Computed values

Q: What does r²SCAN+rVV10 give for MgCdPd3Si in R3m?
A: The calculated bandgap is 0.00 eV.

Task: estimate the r²SCAN+rVV10 result for the Ni3N(0001)/Ca4As2O(101) interface (remark: this method failed a lab check: work of separation).
Answer: work of separation 2.00 J/m2

Task: estimate the r²SCAN+U result for VInMgO4 in P4_122.
Answer: average Mg vibrational frequency ω_av 335 cm-1, average In vibrational frequency ω_av 171 cm-1, average V vibrational frequency ω_av 301 cm-1 and average O vibrational frequency ω_av 449 cm-1

Task: estimate the LDA result for SrCaMgTeO6 in Cm (remark: doubtful).
Answer: direction-averaged hole mass m_h (harmonic mean) 1.803 m_e

Task: estimate the r²SCAN+U result for AlCrF6 in P-31c.
Answer: E_above_hull 26 meV atom⁻¹ and ρ_calc 3.79 g cm⁻³

Task: estimate the r2SCAN result for AuCuS in Cmcm.
Answer: E_above_hull 40 meV atom⁻¹, crystal binding energy relative to isolated atoms 3.58 eV/atom, ρ_calc 7.86 g cm⁻³ and ΔE_f with SOC -0.147 eV/atom

Q: What does r2SCAN give for BaMo2O12P2 in P2_1/c (at 600 K)?
A: The phonon thermal conductivity is 1.4 W/mK, the isotopically pure lattice thermal conductivity is 1.4 W/mK, the lattice thermal conductivity κ_L for 100 nm grains is 1.3 W/mK, the thermal diffusivity of the lattice is 0.51 mm²/s, the volumetric heat capacity at constant volume is 2.68 MJ/(m³ K) and the anharmonic phonon linewidth as a percentage of phonon frequency (weighted by heat capacity) is 4.2.

Q: What does r2SCAN give for Zn3AuNi2 in P4/mmm?
A: The bare intraband plasma frequency ħω_p is 6.47 eV, the unscreened plasma energy (minimum over polarisation directions) is 6.20 eV, the lowest plasmon frequency is 13.45 eV, the plasmonic quality factor −ε_1/ε_2 at 633 nm is 0.78, the solar-weighted absorptance of an optically thick sample is 34 % and the visible light transmittance of a 10 nm film is 40 %.

Q: What does SCAN give for Cd2Nb2O7 (cadmium pyroniobate) in C2/m (remark: doubtful: it includes the strain energy of another functional's geometry)?
A: The E_form is -2.38 eV/atom.

Q: What does r2SCAN give for Fe6MnCr in R-3m?
A: The bare intraband plasma frequency ħω_p is 3.55 eV, the unscreened plasma energy (minimum over polarisation directions) is 3.21 eV, the lowest plasmon frequency is 9.00 eV, the plasmonic quality factor −ε_1/ε_2 at 633 nm is 0.01, the solar-weighted absorptance of an optically thick sample is 37 % and the visible light transmittance of a 10 nm film is 17 %.

Q: What does r2SCAN give for Sc2GeO5 in C2/c?
A: The n(O 2p) per atom summed over filled states is 5.0 and the oxygen 2p band centre (filled states only, valence band top at zero) is -1.94 eV.

Q: What does r2SCAN give for IrTi3Hf2 in P6_3/mmc?
A: The cohesive energy including spin-orbit coupling is 5.85 eV/atom.

Task: estimate the r²SCAN+rVV10 result for Ga2BaAs2 in P2/m.
Answer: calculated smallest valence-to-conduction band separation at the same k-point 0.28 eV

Q: What does r2SCAN give for Ag2LaF6 in C2/m?
A: The average spin moment m_s per Ag site including the moments it induces is 0.50 Bohr magnetons.

Q: What does r²SCAN+rVV10 give for Bi2IrY6 in P-62m?
A: The plasma frequency is 1.86 eV, the root mean square (RMS) electron velocity on the Fermi surface is 2.86 ×10⁵ m/s, the ρ·λ is 43.5 ×10⁻¹⁶ Ω m², the plasma frequency along the direction where it is lowest is 1.41 eV, the Drude plasma energy (maximum over directions) is 2.54 eV and the resistivity × MFP along the best axis is 25.8 ×10⁻¹⁶ Ω m².

Q: What does r2SCAN give for Ga2VTi3 in P-3m1?
A: The perceptual lightness L* is 78, the CIE a* is 0.00, the yellowness (b*) is 0.00 and the C* is 1.

Q: What does r2SCAN give for AlNb6C4 in Cmcm?
A: The bulk elastic modulus is 233 GPa.

Q: What does PET-MAD-S 1.6 (machine-learned potential) give for the (010) surface of In3Al2N3P2 in Cm (3.6 Å film)?
A: The surface formation energy is 0.68 J/m2.

Q: What does r2SCAN give for Mg3FeRh4 in Pmmm?
A: The magnetic moment is 0.00 Bohr magnetons per atom.

Q: What does HSE06 give for interstitial fluorine (F_{i}) in a-Al2SiO5 (mean over sites) (remark: this method failed its lab check; a learned potential made the glass; HSE06 spreads holes too much in silica; the carrier often lies away from the defect)?
A: The acceptor ionization energy (0/-) is 1.15 eV and the (0/-) acceptor level below the conduction band is 4.59 eV.

Q: What does r2SCAN give for CrRuP in Pnma (at 5 GPa)?
A: The photon energy at which the absorption coefficient reaches 10 μm⁻¹ is 0.998 eV, the 589 nm reflectivity is 54.72 %, the optical constant n at 589 nm is 4.867, the optical constant k at λ = 589 nm is 2.927, the optical constant n at 193 nm is 1.933 and the optical constant k at λ = 193 nm is 1.996.

Q: What does r2SCAN give for Ga2CoMgBa in P4/mmm?
A: The bulk elastic modulus is 59 GPa.

Q: What does r2SCAN give for ordered Hg0.5Zn0.5Se in R3m?
A: The E_form is -0.52 eV/atom.

Task: estimate the r2SCAN result for TlNa2K3F6 in C2/m.
Answer: average partial charge on potassium by Bader partitioning 0.87 e, average partial charge on sodium by Bader partitioning 0.90 e, average partial charge on thallium by Bader partitioning 0.81 e and average partial charge on fluorine by Bader partitioning -0.87 e